First-principles data

* orthorhombic Cs<sub>5</sub>RuO<sub>4</sub>F<sub>2</sub> (Amm2, #38): r2SCAN+rVV10 atomic volume 25.1 Å³ per atom
* triclinic molybdenum tetrafluoride (P1, #1): r2SCAN+U+rVV10 NN Mo–F separation 1.85 angstrom
* rhombohedral Pd<sub>3</sub>HfSe<sub>5</sub> (palladium hafnium selenide) (R3, #146): MACE-MPA-0 (machine-learned potential) lowest zone-center optical phonon frequency (negative if imaginary) 43.90 cm⁻¹
* Ca2(AsO4)Cl (Pbcm): r²SCAN electric field gradient V<sub>zz</sub> at As 3.32 ×10²¹ V/m², η<sub>Q</sub>(As) 0.11, magnitude of e²qQ/h at the As site 25.0 MHz, highest-frequency As NQR line 12.5 MHz, electric field gradient V<sub>zz</sub> at Cl -4.63 ×10²¹ V/m², η<sub>Q</sub>(Cl) 0.24
* orthorhombic ordered AgBr<sub>0.5</sub>Cl<sub>0.5</sub> (Cmmm, #65), using the Na<sub>2</sub>BrCl cell parameters: HSE06 computed band gap E<sub>g</sub> 2.75 eV
* triclinic C<sub>14</sub>H<sub>13</sub>Cl<sub>2</sub>NO<sub>2</sub>S (P-1, #2): HSE06 computed direct band gap 4.50 eV, computed E<sub>gap</sub> with SO coupling 4.48 eV
* PrInO3 (Pnma), O vacancy, site 8d at 0.2 0.56 0.69: HSE06 (remark: further charges may be stable; 4f levels left out) ε(2+/+) − E<sub>v</sub> 2.66 eV, E<sub>c</sub> − ε(2+/+) 1.55 eV, ε(+/0) − E<sub>v</sub> 2.68 eV, E<sub>c</sub> − ε(+/0) 1.53 eV
* WIr2 (Cmcm): r²SCAN W 5d PDOS at E<sub>F</sub> (states/eV/W atom) 0.43, Ir 5d PDOS at E<sub>F</sub> (states/eV/Ir atom) 0.58